Computed values

compound & space group & theory & mean linear thermal expansion at 300 K by a learned potential [10⁻⁶/K] & mean linear thermal expansion from 300 to 1000 K by a learned potential [10⁻⁶/K] & mean Grüneisen parameter at 300 K by a learned potential & thermal pressure coefficient at 300 K by a learned potential [MPa/K] & thermal expansion along a at 300 K by a learned potential [10⁻⁶/K] & thermal expansion along b at 300 K by a learned potential [10⁻⁶/K] \\
\hline
ZrGeO₄ & I4₁/a & a learned potential, quasi-harmonic to first order, on a structure that the potential relaxed and DFT didn't & 4.3 & 5.6 & 1.08 & 3.02 & 3.3 & 3.3 \\